Simulation summary

r²SCAN gives Rb4Pa3UO12 [Im-3m] an electron density of states mass of 11 m_e, an effective density of conduction states at 300 K of 8.7e+20 per cm³, a distance to the next conduction band of its spin of 0.00 eV, a distance to the conduction bottom of the other spin of 0.01 eV, a hole density of states mass of 14 m_e and an effective density of valence states at 300 K of 1.3e+21 per cm³.
r2SCAN+rVV10 gives Cs2RbSrBr5 [Immm] an electron density of states mass of 0.43 m_e, an effective density of conduction states at 300 K of 7.1e+18 per cm³, a distance to the next conduction band of 1.12 eV, a hole mass of 1.9 m_e, a hole density of states mass of 7.0 m_e and an effective density of valence states at 300 K of 4.6e+20 per cm³.
r2SCAN+rVV10 predicts that CsDy(C2O4)(SO4)·H2O [P21/c] has an electron density of states mass of 9.1 m_e, an effective density of conduction states at 300 K of 6.9e+20 per cm³, a distance to the next conduction band of 0.00 eV, a hole mass of 15 m_e, a hole density of states mass of 10 m_e and an effective density of valence states at 300 K of 8.3e+20 per cm³.
r²SCAN predicts that Ag2P3 [C2/m] has an electron density of states mass of 0.38 m_e, an effective density of conduction states at 300 K of 5.9e+18 per cm³, a distance to the next conduction band of 0.35 eV, a hole mass of 0.69 m_e, a hole density of states mass of 1.1 m_e and an effective density of valence states at 300 K of 3.1e+19 per cm³.
r2SCAN+U gives CeTiSbO6 [P312] an electron density of states mass of 1.2 m_e, an effective density of conduction states at 300 K of 3.2e+19 per cm³, a distance to the next conduction band of its spin of 0.64 eV, a distance to the conduction bottom of the other spin of 0.01 eV, a hole density of states mass of 30 m_e and an effective density of valence states at 300 K of 4.2e+21 per cm³.
r²SCAN predicts that Al3CrS6 [R3] has an electron density of states mass of 4.4 m_e, an effective density of conduction states at 300 K of 2.4e+20 per cm³, a distance to the next conduction band of its spin of 0.06 eV, a hole mass of 1.4 m_e, a hole density of states mass of 3.2 m_e and an effective density of valence states at 300 K of 1.4e+20 per cm³.
r2SCAN+rVV10 gives TlGeCl3 [P21/m] an electron density of states mass of 2.4 m_e, an effective density of conduction states at 300 K of 9.1e+19 per cm³, a distance to the next conduction band of 0.15 eV, a hole mass of 1.9 m_e, a hole density of states mass of 4.2 m_e and an effective density of valence states at 300 K of 2.2e+20 per cm³.
r²SCAN gives RbZn2(SeO3)2(OH) [P-1] an electron density of states mass of 4.7 m_e, an effective density of conduction states at 300 K of 2.5e+20 per cm³, a distance to the next conduction band of 0.03 eV, a hole mass of 6.7 m_e, a hole density of states mass of 7.0 m_e and an effective density of valence states at 300 K of 4.7e+20 per cm³.